{"formula": "NbNiPd", "sg": "I4mm", "xc": "DFT-r2SCAN", "density of electronic states g(E) within roughly 0.2 eV on either side of the Fermi level [states/eV per atom]": 0.578, "mean Fermi velocity ⟨vF⟩ [10⁵ m/s]": 3.607}
{"formula": "Ru3PtNiAl5", "sg": "P4mm", "xc": "OFR2", "volume [A^3/atom]": 13.1}
{"formula": "amorphous As22Ge21Se51S6", "xc": "r2SCAN+rVV10", "remark": "a learned potential made the glass; this method failed its lab check; its conductivities tend to be low", "harmonic (Allen-Feldman) thermal conductivity at 600 K [W/m-K]": 0.159}
{"formula": "MgZn3W4O16", "sg": "C2", "xc": "DFT-r2SCAN", "lattice constant a [angstrom]": 9.366, "b-axis lattice constant [angstrom]": 11.43, "lattice parameter c [angstrom]": 6.770, "mass density [g cm⁻³]": 7.614, "⟨dNN⟩ [angstrom]": 1.878, "conventional unit-cell parameter β [degrees]": 133.2}
{"formula": "V2Co3Ga", "sg": "Cmmm", "xc": "DFT-r2SCAN", "elastic tensor component C11 [GPa]": 363, "elastic tensor component C12 [GPa]": 89.1, "elastic tensor component C13 [GPa]": 133, "elastic tensor component C22 [GPa]": 354, "elastic tensor component C23 [GPa]": 150, "elastic tensor component C33 [GPa]": 296}
{"formula": "Pb2Dy2O7", "sg": "Fd-3m", "xc": "DFT-r2SCAN", "B0 [GPa]": 162}
{"formula": "Li2Ca3PuO6", "sg": "C2/m", "xc": "DFT-r2SCAN", "hole effective mass at 7° from the c* axis [m0]": 15, "mh* (∥ b) [m0]": 19}
{"formula": "Mg5HgS2Te4", "sg": "P3m1", "xc": "DFT-PBEsol", "calculated minimum direct band gap [eV]": 0.797}
{"formula": "Li2MnVSe4", "sg": "P2/m", "xc": "DFT-r2SCAN", "plasma energy [eV]": 1.66, "root-mean-square Fermi velocity [×10⁵ m/s]": 2.53, "product of electrical resistivity ρ and carrier mean free path λ [×10⁻¹⁶ Ω m²]": 49.0, "minimum plasma frequency [eV]": 1.40, "maximum Drude plasma frequency [eV]": 1.99, "figure of merit ρλ along the optimal transport axis [×10⁻¹⁶ Ω m²]": 37.5}
{"formula": "MnReF6", "sg": "R-3", "xc": "r2SCAN+U shifted to the HSE06 gap", "ordinary refractive index at 589 nm": 1.59, "nc(589 nm)": 1.61}
{"formula": "PbIBr", "sg": "Pnma", "xc": "r2SCAN+rVV10", "convex hull distance ΔE_hull [meV atom⁻¹]": 0.0, "cohesion energy [eV per atom]": 2.91, "mass density [g cm⁻³]": 6.81, "formation enthalpy with spin-orbit coupling [eV per atom]": -0.802}
{"formula": "CuScS2", "sg": "I-42d", "xc": "DFT-PBEsol", "energy at which optical absorption first reaches 10 per micrometre [eV]": 1.918, "reflectance at 589 nm [%]": 38.23, "refractive index at 589 nm": 4.025, "imaginary refractive index (589 nm)": 0.900, "refractive index at 193 nm": 1.834, "imaginary refractive index (193 nm)": 1.462}
{"formula": "ordered GaAs0.5Sb0.5", "sg": "P3m1", "case": "pressure: 6 GPa", "xc": "DFT-r2SCAN", "lowest optical phonon frequency at Γ (imaginary shown as negative) [cm-1]": 33.63}
{"formula": "Cu2CdCl4", "sg": "I-42m", "xc": "GFN1-xTB (tight binding)", "calculated band gap [eV]": 2.48}
{"formula": "ZrSSe", "sg": "P3m1", "case": "at 4.5 GPa", "xc": "PET-OMat-S+D3(BJ) (machine-learned potential)", "volume [A^3/atom]": 21.1}
{"formula": "MnCuGa", "sg": "P6_3/mmc", "case": "(11-20) in-plane biaxial strain of +0.8%", "xc": "PBEsol+DMFT", "calculated band gap [eV]": 0.00}